r2SCAN+D3(BJ) run on AuCuBi2O2S2 in P-4m2 finished: volume of the conventional unit cell = 133.6 Å³, number of atoms in the cell = 8
r2SCAN run on Zr2IrAl3 in R-3m finished: volume of the conventional unit cell (hexagonal axes, 18 atoms) = 306.2 Å³, volume per atom = 17.01 Å³
SevenNet-l3i5 (machine-learned potential) run on Li2MgSnTe4 in I-4, #82 finished: unit cell volume = 538.4 Å³, number of formula units Z = 2, volume per atom = 33.65 Å³
PBEsol run on AgCoSi2 in Pmc2_1, #26 finished: volume of the conventional unit cell = 109.7 Å³, number of formula units Z = 2, volume per atom = 13.72 Å³
PET-OMat-S+D3(BJ) (machine-learned potential) run on GaIn3SSe3 in Pm, #6 finished: volume of the unit cell (8 atoms) = 218.8 Å³
r2SCAN+rVV10 run on CsLuS2 in R-3m finished: cell volume V (hexagonal axes, Z = 3) = 329.3 Å³, volume per atom = 27.44 Å³
HISS run on AuTe2Ti6 in P-62m, #189 finished: volume of the unit cell (9 atoms) = 161.8 Å³, volume per atom = 17.98 Å³
r2SCAN run on Au4FNa5O8 in C2/m, #12 finished: unit-cell volume = 474.1 Å³, number of formula units Z = 2, volume per atom = 13.17 Å³
HSE06 run on AsFGe3Zn in Imma, #74 finished: unit-cell volume (24 atoms) = 498.0 Å³
MACE-MPA-0 (machine-learned potential) run on silver zinc tin sulfide (Ag2ZnSnS4) in Aem2, #39 finished: unit cell volume = 757.9 Å³, number of atoms in the cell = 32, volume per atom = 23.68 Å³
PBEsol run on ScCuS2 in P3m1 finished: unit cell volume (Z = 1) = 70.04 Å³
PET-OMat-S+D3(BJ) (machine-learned potential) run on MgZn2Al3Sb3Te3 in Cm finished: volume of the conventional unit cell = 706.1 Å³, number of formula units Z = 2